Simulation summary

We ran r2SCAN on tetragonal Ta$_5$W$_4$Ir [P4/mmm, tetragonal] and found that its interband ε$_2$ averaged over 800–2500 nm is 57.